Simulation summary

Q: What does vdW-DF-cx give for SrCa<sub>3</sub>Te<sub>4</sub> in Cmmm?
A: The unit cell volume is 523.0 Å³ and the number of atoms in the cell is 16.